Computed values

Q: What does r²SCAN give for hexagonal Rh3 Y1 Zn2 (space group P6/mmm, #191)?
A: The interband imaginary permittivity ε″ at 3 eV is 10 and the interband imaginary permittivity ε″ at 5 eV is 5.7.

Task: estimate the r²SCAN result for tetragonal Ba1 Ge2 Pd2 (space group I4/mmm, #139).
Answer: Ge 4p orbital occupancy per atom 3.0 and normalized first moment of the occupied Ge 4p projected density of states about EF -2.86 eV

Q: What does r²SCAN give for hexagonal Ni7 Sc1 (space group P-6m2, #187)?
A: The L* is 81, the a* value is 2, the CIELAB b* is 8 and the chroma (C*ab) is 8.

Task: estimate the r²SCAN result for rhombohedral As1 La1 O1 Zn1 (space group R-3m, #166).
Answer: root-mean-square displacement of oxygen along the c axis at 298 K 0.083 angstrom and root-mean-square displacement of oxygen perpendicular to the c axis at 298 K 0.088 angstrom